Simulation summary

[r2SCAN+rVV10] SrSnSe3 (space group Pnma): bulk modulus K = 52 GPa
[r2SCAN] Y3Ag4Ge4 (space group Immm): bulk modulus K = 94 GPa
[r2SCAN] intermetallic Nb4NiBi2 (space group I4/mcm, tetragonal): bulk modulus K = 114 GPa
[r2SCAN+U] rubidium magnesium manganese oxide (RbMg4Mn6O15) (space group Im-3m, cubic): bulk modulus K = 127 GPa
[r2SCAN] intermetallic ZrCu2Zn (space group Fm-3m, cubic): bulk modulus K = 137 GPa
[r2SCAN+rVV10] BaBSe3 (space group P2_1/c, monoclinic): bulk modulus K = 29 GPa
[r2SCAN] magnesium manganese silicide (MgMnSi) (space group Pnma, orthorhombic): bulk modulus K = 69 GPa
[r2SCAN] HfZr2NiIr2Al3 (space group Amm2): bulk modulus K = 170 GPa
[PET-OMat-S (machine-learned potential)] KNa2Au3AsP (space group P1, triclinic): bulk modulus K = 28 GPa
[MACE-MPA-0 (machine-learned potential)] lanthanum cerium iridium selenide (LaCe5IrSe2) (space group Amm2, orthorhombic): bulk modulus K = 50 GPa
[r2SCAN] Sc4Mo3 (space group R-3): bulk modulus K = 95 GPa
[r2SCAN] cesium potassium sulfide (CsKS) (space group Pnma, orthorhombic), lattice fixed to that of RbKS: bulk modulus K = 27 GPa
[vdW-DF-cx] face-centered cubic Pb: bulk modulus K = 47 GPa; vs observed: bulk modulus = 45.8 GPa (293 K, typical value)
[r2SCAN+U] barium iron titanium oxide (Ba2Fe2Ti4O13) (space group C2/m, monoclinic): bulk modulus K = 142 GPa
[r2SCAN] silver zirconium titanium sulfide (AgZrTiS4) (space group Imm2, orthorhombic): bulk modulus K = 79 GPa
[PBEsol] Ca3GeN3 (space group R-3, rhombohedral): bulk modulus K = 81 GPa
[r2SCAN] TlPtF6 (space group R-3): bulk modulus K = 19 GPa
[r2SCAN] silver gold vanadium sulfide (AgAuV2S4) (space group P-3m1, trigonal): bulk modulus K = 79 GPa
[r2SCAN] YAsP4 (space group P21/m): bulk modulus K = 70 GPa
[r2SCAN] scandium nickel germanide (ScNi2Ge) (space group P6_3/mmc, hexagonal): bulk modulus K = 144 GPa
[r2SCAN] lanthanum ruthenium platinum germanide (LaRuPtGe2) (space group P4/nmm, tetragonal): bulk modulus K = 141 GPa
[PBEsol] Mg2CdF6 (space group P-31m): bulk modulus K = 86 GPa
[r2SCAN+rVV10] strontium yttrium telluride (Sr4YTe5) (space group I4/m, tetragonal): bulk modulus K = 42 GPa
[r2SCAN+rVV10] cubic CsCdBr3: bulk modulus K = 32 GPa